DFT results

Fm-3m CeO2(111) on P-3m1 Ge2Sb2Te5(0001) | r2SCAN+rVV10 | work of separation: 0.31 J/m² | shortest distance across: 3.20 Å | interface dipole: 0.06 eV
F6Ge2Sn (C2/c, No. 15) | HSE06 | electronic permittivity: 2.99 | refractive index: 1.73 | birefringence: 0.031 | reflectance below the gap: 0.072 | electronic polarisability: 13.7 Å³ per formula unit
CuNi2Sn (Pmmn, No. 59) | r2SCAN | mean Bader charge (Ni): -0.21 e | mean Bader charge (Cu): -0.01 e | mean Bader charge (Sn): 0.44 e
AlNi5P2 (Immm, No. 71) | r2SCAN | permittivity at 633 nm (ε1): -5.9 | permittivity at 633 nm (ε2): 12
MgO8P2Sn (C2/m, No. 12), for T = 300 K | r2SCAN | median speed (heat carriers along the worst direction): 2.0 km/s | median lifetime (heat carriers along the worst direction): 8.1 ps
bixbyite In2O3 (Ia-3, No. 206), indium vacancy (V_In), on the 24d position, fractional coordinates 0.28, 0, 0.25 | r2SCAN with HSE06 band edges (remark: further charges may be stable) | unpaired electrons (charge +3): 0.00 | unpaired electrons (charge +2): 1 | unpaired electrons (charge +1): 0.00 | unpaired electrons (charge 0): 1 | unpaired electrons (charge -1): 0.00 | unpaired electrons (charge -2): 1
Sc4IrAu2Zn (R-3m) | r2SCAN | interband ε2 (3 eV): 9.4 | interband ε2 (5 eV): 9.2
HgSiTe4Tl2 (I-42m, No. 121) | r2SCAN+rVV10 shifted to the HSE06 gap | calculated onset above band gap: 0.29 eV | onset of direct absorption at 10 per μm: 1.66 eV | direct absorption at 589 nm: 24 per μm | efficiency of an ideal solar cell 0.5 μm thick by direct absorption: 22.2 %
Ta2Al3 (C2/m) | r2SCAN | mean Bader basin volume (Ta): 21.1 Å³ | mean Bader basin volume (Al): 13.3 Å³
CoTa2F12·2H2O (P-1, No. 2) | r2SCAN+rVV10 | density: 4.75 g/cm³ | energy above competing phases: 4 meV/atom | cohesive energy: 4.91 eV/atom
Cl6Cs2LiSc (R-3m, No. 166) | r2SCAN+rVV10 and r2SCAN | hole Frohlich coupling: 6.08 | mean longitudinal polar phonon: 30 meV
PPt3Y (111) surface (P4mm, No. 99), outermost layer P, subsurface YPt2 and, on the other side, outermost layer Pt, subsurface YPt2 | r2SCAN | mean surface energy: 1.19 J/m² | mean tensile surface stress averaged over directions: 2.0 N/m